DFT results

| Formula | Symmetry | System | Theory | Remark | Result |
|---|---|---|---|---|---|
| Zn₂P₂Se₆ | R3̄, no. 148 | n-type carriers | HSE06 + SOC | - | Seebeck coefficient α for a doping density of 1e+18/cm³ at room temperature -312 μV K⁻¹; Seebeck coefficient α for a doping density of 1e+19/cm³ at room temperature -135 μV K⁻¹; Seebeck coefficient α for a doping density of 1e+20/cm³ at room temperature -37 μV K⁻¹ |
| BaAgAuGeSe₄ | C2, no. 5 | holes in the valence band | r2SCAN + SOC | The undoped crystal's own electrons and holes change the coefficient by 10 μV/K or more up to 10¹⁸ per cm³ at 600 K and up to 10¹⁹ at 900 K, and the second set's often at heavier doping and lower temperature too. Those values hang on the gap, and on giving electrons and holes the same relaxation time. r2SCAN usually makes a gap too narrow. HSE06 gives these bands a gap of 0.81 eV | Seebeck coefficient α for a doping density of 1e+18/cm³ at room temperature 394 μV K⁻¹; Seebeck coefficient α for a doping density of 1e+19/cm³ at room temperature 203 μV K⁻¹; Seebeck coefficient α for a doping density of 1e+20/cm³ at room temperature 60 μV K⁻¹ |
| SbB₃O₆ | C2, no. 5 | holes in the valence band | r2SCAN + SOC | - | Seebeck coefficient α for a doping density of 1e+18/cm³ at room temperature 657 μV K⁻¹; Seebeck coefficient α for a doping density of 1e+19/cm³ at room temperature 459 μV K⁻¹; Seebeck coefficient α for a doping density of 1e+20/cm³ at room temperature 264 μV K⁻¹; Seebeck coefficient α for a doping density of 1e+21/cm³ at room temperature 95 μV K⁻¹ |
| Zn2Sn2Sb3P | C2 | holes | HSE06 + SOC | - | Seebeck coefficient α for a doping density of 1e+18/cm³ at room temperature 327 μV K⁻¹; Seebeck coefficient α for a doping density of 1e+19/cm³ at room temperature 159 μV K⁻¹; Seebeck coefficient α for a doping density of 1e+20/cm³ at room temperature 69 μV K⁻¹ |
| Sr₄SnO₆ | R3̄c, no. 167 | n-type carriers | HSE06 + SOC | - | Seebeck coefficient α for a doping density of 1e+18/cm³ at room temperature -361 μV K⁻¹; Seebeck coefficient α for a doping density of 1e+19/cm³ at room temperature -175 μV K⁻¹; Seebeck coefficient α for a doping density of 1e+20/cm³ at room temperature -50 μV K⁻¹ |
| Cd₃BeTe₄ | I4̄2m, no. 121 | n-type carriers | r2SCAN + SOC | - | Seebeck coefficient α for a doping density of 1e+18/cm³ at room temperature -233 μV K⁻¹; Seebeck coefficient α for a doping density of 1e+19/cm³ at room temperature -82 μV K⁻¹; Seebeck coefficient α for a doping density of 1e+20/cm³ at room temperature -25 μV K⁻¹ |
| CuAs3O8 | C2/m | electrons | r2SCAN + SOC | The undoped crystal's own electrons and holes change the coefficient by 10 μV/K or more up to 10¹⁹ per cm³ at 300 K, up to 10²⁰ at 600 K and up to 10²⁰ at 900 K, and the second set's often at heavier doping and lower temperature too. Those values hang on the gap, and on giving electrons and holes the same relaxation time. r2SCAN usually makes a gap too narrow. HSE06 gives these bands a gap of 0.96 eV | Seebeck coefficient α for a doping density of 1e+18/cm³ at room temperature -181 μV K⁻¹; Seebeck coefficient α for a doping density of 1e+19/cm³ at room temperature -194 μV K⁻¹; Seebeck coefficient α for a doping density of 1e+20/cm³ at room temperature -136 μV K⁻¹; Seebeck coefficient α for a doping density of 1e+21/cm³ at room temperature -21 μV K⁻¹ |
| SrCaZnSbP | Cmc2₁, no. 36 | holes in the valence band | r2SCAN + SOC | The undoped crystal's own electrons and holes change the coefficient by 10 μV/K or more up to 10¹⁸ per cm³ at 600 K and up to 10¹⁹ at 900 K, and the second set's often at heavier doping and lower temperature too. Those values hang on the gap, and on giving electrons and holes the same relaxation time. r2SCAN usually makes a gap too narrow. HSE06 gives these bands a gap of 0.61 eV | Seebeck coefficient α for a doping density of 1e+18/cm³ at room temperature 342 μV K⁻¹; Seebeck coefficient α for a doping density of 1e+19/cm³ at room temperature 158 μV K⁻¹; Seebeck coefficient α for a doping density of 1e+20/cm³ at room temperature 49 μV K⁻¹ |
| chalcopyrite AgInSe₂ | I4̄2d, no. 122 | n-type carriers | HSE06 + SOC | - | Seebeck coefficient α for a doping density of 1e+18/cm³ at room temperature -203 μV K⁻¹; Seebeck coefficient α for a doping density of 1e+19/cm³ at room temperature -68 μV K⁻¹ |
| Mg₃Sn(CO₃)₄ | R32, no. 155 | holes in the valence band | HSE06 + SOC | The holes are so heavy that they may hop rather than move in bands, which the calculation assumes | Seebeck coefficient α for a doping density of 1e+18/cm³ at room temperature 752 μV K⁻¹; Seebeck coefficient α for a doping density of 1e+19/cm³ at room temperature 553 μV K⁻¹; Seebeck coefficient α for a doping density of 1e+20/cm³ at room temperature 355 μV K⁻¹; Seebeck coefficient α for a doping density of 1e+21/cm³ at room temperature 160 μV K⁻¹ |
| Cu₂SiS₃ | Imm2, no. 44 | holes in the valence band | HSE06 + SOC | - | Seebeck coefficient α for a doping density of 1e+18/cm³ at room temperature 586 μV K⁻¹; Seebeck coefficient α for a doping density of 1e+19/cm³ at room temperature 388 μV K⁻¹; Seebeck coefficient α for a doping density of 1e+20/cm³ at room temperature 190 μV K⁻¹; Seebeck coefficient α for a doping density of 1e+21/cm³ at room temperature 33 μV K⁻¹ |
| InSbTe₃ | R3m, no. 160 | n-type carriers | HSE06 + SOC | - | Seebeck coefficient α for a doping density of 1e+18/cm³ at room temperature -215 μV K⁻¹; Seebeck coefficient α for a doping density of 1e+19/cm³ at room temperature -267 μV K⁻¹; Seebeck coefficient α for a doping density of 1e+20/cm³ at room temperature -122 μV K⁻¹; Seebeck coefficient α for a doping density of 1e+21/cm³ at room temperature -40 μV K⁻¹ |